Calculated properties

According to r²SCAN, Bi2TiO5 [Pnma, no. 62] has a shear modulus of 38 GPa and a Young's modulus of 92 GPa.
At the r²SCAN level, ScPd2 [Pnma, no. 62] shows a shear modulus of 47.2 GPa, a Young's modulus of 127 GPa, a Poisson ratio of 0.35, a density of 8.72 g/cm³, a hydrostatic bulk modulus of 142 GPa and a universal anisotropy index of 0.68.
At the r²SCAN level, Ni7Pd3 [C2/m, no. 12] shows a shear modulus of 80 GPa.
According to r²SCAN, W3B5 [P-62m, no. 189] has a shear modulus of 227 GPa and a Young's modulus of 558 GPa.